DFT results

Y8Bi3AsTe4 in R-3m | r²SCAN+rVV10 | density of states at the Fermi energy including spin-orbit interaction: 0.43 per eV per atom
CsPdRhF₆ in Imma, no. 74 | r2SCAN | energy separation to the next valence band of the same spin: 0.05 eV
MgGeP₂ in I4̄2d, no. 122, uniaxially strained by +0.8% along [001] | PBEsol | minimum optical phonon frequency ω_min at the Γ point (imaginary modes negative): 99.01 cm^-1 | ε∞ (isotropic average): 9.760 | static refractive index n(0) averaged over directions: 3.124
Y5BiSe5 in C2/m | HSE06 | calculated electronic band gap Eg with SOC included: 0.00 eV